Computed values

compound	space group	case	method	result	experiment
YScV2Ge2	I4mm	double counting: fixed, bands: r2scan, kelvin: 600	r²SCAN+DMFT at 600 K with a fixed double counting	spectral weight on magnetic ions normalised to the total at the poorer edge of the DMFT energy gap, assigned 0 if there is no gap or a broad band sets it 0.00 %; electronic heat capacity coefficient by DMFT 23.4 mJ/(mol K²)	-
Ba₂CaCuMn₂F₁₄	C2/c, #15	-	r²SCAN+U	phonon contribution to the entropy (T = 50 K) 46 J/(mol K); phonon contribution to the entropy (T = 100 K) 156 J/(mol K); phonon contribution to the entropy (T = 200 K) 364 J/(mol K); phonon contribution to the entropy (T = 298 K) 524 J/(mol K); phonon contribution to the entropy (T = 600 K) 846 J/(mol K); phonon contribution to the entropy (T = 1000 K) 1094 J/(mol K)	-
Ca₃Si₂P₄	P2₁/c, #14	-	r²SCAN	molar heat capacity at constant volume at 50 K 32.4 J/(mol K); molar heat capacity at constant volume at 100 K 100.8 J/(mol K); molar heat capacity at constant volume at 200 K 171.0 J/(mol K); molar heat capacity at constant volume at 298 K 196.2 J/(mol K); molar heat capacity at constant volume at 600 K 216.9 J/(mol K); molar heat capacity at constant volume at 1000 K 221.4 J/(mol K)	-
Mg₂Pd₄Sn₃	C2/m, #12	-	r²SCAN	energy above hull (E_hull) 22 meV atom⁻¹; cohesive energy (E_coh) 3.88 eV atom⁻¹; density of states at the Fermi level 0.34 per eV per atom; unrenormalised electronic heat capacity coefficient 7.29 mJ/(mol K²); density 8.33 g/cc; formation enthalpy with spin-orbit coupling -0.582 eV atom⁻¹	-
Ca₆AgIn₂	P3̄m1, #164	-	r²SCAN	energy above hull (E_hull) 40 meV atom⁻¹; cohesive energy (E_coh) 2.61 eV atom⁻¹; density of states at the Fermi level 0.17 per eV per atom; unrenormalised electronic heat capacity coefficient 3.69 mJ/(mol K²); density 3.44 g/cc	-
BiRhS₂	R3̄m, #166	-	r²SCAN	energy above hull (E_hull) 47 meV atom⁻¹; cohesive energy (E_coh) 3.88 eV atom⁻¹; density of states at the Fermi level 0.14 per eV per atom; unrenormalised electronic heat capacity coefficient 1.36 mJ/(mol K²); density 7.15 g/cc; formation enthalpy with spin-orbit coupling -0.454 eV atom⁻¹	-
Ti₂Zn₃Al₃	Pmmm, #47	-	r²SCAN, quasi-harmonic to first order, at constant pressure, with the electrons' part, if any	C_P (r²SCAN, T = 300 K) 185.6 J/(mol K)	-
W₅Mo	P3̄m1, #164	-	PBEsol+DMFT	Sommerfeld coefficient γ 6.696 mJ/(mol K²)	-
LuGaN2	Pna21	-	r²SCAN, harmonic	lattice vibrational entropy (r2SCAN, T = 298 K) 85.2 J/(mol K); highest zone-centre mode frequency from r²SCAN, neglecting LO–TO splitting 663 cm⁻¹; max. imag. phonon freq. (r2SCAN, listed as negative, 0 if none) 0 cm⁻¹; lowest zone-center optical phonon frequency from r2SCAN (imaginary modes shown as negative) 87 cm⁻¹; r²SCAN mean phonon frequency 351 cm⁻¹; zero-point energy (r2SCAN) 65.3 meV atom⁻¹	-
PdCuAsO	P4/nmm	-	PBEsol+DMFT	Sommerfeld coefficient γ 10.980 mJ/(mol K²)	-
LaScPt₂Ga	I4̄m2, #119	-	r²SCAN	energy above hull (E_hull) 55 meV atom⁻¹; cohesive energy (E_coh) 5.59 eV atom⁻¹; density of states at the Fermi level 0.82 per eV per atom; unrenormalised electronic heat capacity coefficient 9.70 mJ/(mol K²); density 10.18 g/cc; formation enthalpy with spin-orbit coupling -1.142 eV atom⁻¹	-
Co₂Pt₂Cu₃	C2/m, #12	+1.5% equibiaxial strain in (001), other strain components zero	PBEsol+DMFT	Sommerfeld coefficient γ 177.31 mJ/(mol K²)	-
beta-manganese monoboride (MnB)	-	+1.5% uniaxial strain parallel to [010]	PBEsol+DMFT	Sommerfeld coefficient γ 24.62 mJ/(mol K²)	unstrained MnB (Pnma): Sommerfeld coefficient = 5.48 mJ/(mol K²)
CaAgMnCl₆	P3̄1c, #163	-	r²SCAN+U	energy above hull (E_hull) 33 meV atom⁻¹; density of states at the Fermi level 0.23 per eV per atom; unrenormalised electronic heat capacity coefficient 4.77 mJ/(mol K²); density 3.19 g/cc	-
ScZn₂In	Ama2, #40	-	r²SCAN	energy above hull (E_hull) 83 meV atom⁻¹; cohesive energy (E_coh) 2.64 eV atom⁻¹; density of states at the Fermi level 0.36 per eV per atom; unrenormalised electronic heat capacity coefficient 3.40 mJ/(mol K²); density 6.54 g/cc	-
MgIn3Bi	P-1	-	r²SCAN+rVV10	energy above hull (E_hull) 90 meV atom⁻¹; cohesive energy (E_coh) 2.48 eV atom⁻¹; density of states at the Fermi level 0.39 per eV per atom; unrenormalised electronic heat capacity coefficient 4.60 mJ/(mol K²); density 7.31 g/cc; formation enthalpy with spin-orbit coupling -0.017 eV atom⁻¹	-